Calculated properties

| Compound | Space group | Method | Remark | Result |
|---|---|---|---|---|
| WV2O6 | C2 | HSE06 | not the ground state | magnetic moment per formula unit 4.00 μB |
| TlAlS2 | Pnma | r²SCAN+rVV10 | - | total spin moment 0.00 μB/formula unit |
| Li3Cr2MoO6 | C2/m | r2SCAN | the magnetic order is undecided | net magnetic moment 3.0 μB/formula unit |
| Sr2OsRhO6 | R-3 | WC | another spin order may be lower | total magnetic moment 2.66 μB/formula unit |
| BaCaMn8As4 | P2/m | r2SCAN | doubtful: the cells may be in different spin or electronic states, so their differences needn't come from the stated change; another spin order may be lower | net moment 33.04 μB/formula unit |
| K3Zr8O8N4 | P-3m1 | r2SCAN | - | net magnetic moment per f.u. 0.00 Bohr magnetons |
| NpTe3 | P21/m | r²SCAN+rVV10 | - | magnetic moment per formula unit 0.00 μB |
| Sc5Fe4Ga | P4/mmm | PBEsol | another spin order may be lower | total spin moment 2.20 μB per formula unit |
| strontium diazenide | I4/mmm | r2SCAN | - | net magnetic moment 0.00 μB per formula unit |
| Sr16AgAu28 | P2/m | r²SCAN+rVV10 | - | magnetic moment per formula unit 0.00 μB |
| V2MnBr6 | C2/m | SOGGA | not the ground state | total magnetic moment per formula unit 11.00 μB |
| Cu4FeTiO6 | P-1 | r²SCAN+U | - | total spin moment 0.00 μB/formula unit |